monoclinic intermetallic Ba<sub>4</sub>InBi (space group #15) was studied in r2SCAN, where its ρλ product along the least favorable axis equals 129 ×10⁻¹⁶ Ω m² and its transport spin polarisation equals 11 %.

Within r2SCAN, Y8P3NS4 (space group R-3m) is found to have a ρλ product along the least favorable axis of 27.9 ×10⁻¹⁶ Ω m².